Simulation summary

LaMnN2 (Pmmn) was studied in r²SCAN, where its energy to give off N2 equals 3.02 eV per molecule and its mass that the first step gives off as N2 equals 2.4 %.